Task: estimate the HSE result for AlO$_{6}$PaTi (No. 149).
Answer: calculated E$_{g}$^dir 4.65 eV

Task: estimate the r²SCAN result for MgNi$_{4}$Ti (No. 216).
Answer: enthalpy of formation -0.3 eV per atom

Task: estimate the PET-OMAD-S (machine-learned potential) result for Al$_{2}$GaP$_{3}$ (No. 156).
Answer: shear modulus (VRH average) 43.17 GPa, E$_{Hill}$ 110.0 GPa, c$_{11}$ 147.9 GPa, c$_{12}$ 52.92 GPa, c$_{13}$ 43.44 GPa and c$_{33}$ 156.8 GPa

Q: What does GGA-PBEsol give for MgCdHgSe3 (P3m1) (-0.8% biaxial strain in the (11-20) plane)?
A: The strain energy E$_{s}$ is 0.858 meV per atom and the average of the two in-plane principal stresses (tension taken as positive) is -0.568 GPa.

Task: estimate the r2SCAN+rVV10 result for SnB2O3F2 (P3).
Answer: volume per atom 10 Å^3/atom

Task: estimate the GGA-PBEsol result for MgAl2Se4 (Fd-3m) (remark: without LO-TO splitting).
Answer: highest optical phonon frequency at Γ 368 cm^-1

Task: estimate the PBE+D3 result for HgSeTe$_{2}$Zn$_{2}$ (No. 119).
Answer: volume per atom 29 Å^3/atom

Q: What does r²SCAN give for KScTe$_{2}$ (No. 166)?
A: The static dielectric constant is 14.